Calculated properties

1. ZnMnLa₆N₂ (space group I4/mmm): MACE-MPA-0 (machine-learned potential) (remark: doubtful: the cell and its end members may not have kept one structure) alloy formation enthalpy from the P4/mmm parent compounds La₃ZnN and La₃MnN -0.562 meV/atom